First-principles data

Within r²SCAN+rVV10, monoclinic Al2O3(100) on an Al(100) substrate (remark: an idealized interface; this method failed its lab check) is found to have a frozen-ion A/C of the interface of 4.9 m²/F and an extra SiO₂-equivalent thickness with electronic screening only of 1.7 angstrom.